Computed values

CaIn₂SnO₆ (R3), at 600 kelvin by DFT-r2SCAN → κL along a in a single 100 nm grain 3.4 W m⁻¹ K⁻¹, lattice thermal conductivity κL of an individual 100 nm crystallite along the b axis 3.4 W m⁻¹ K⁻¹, κL along c in a single 100 nm grain 3.1 W m⁻¹ K⁻¹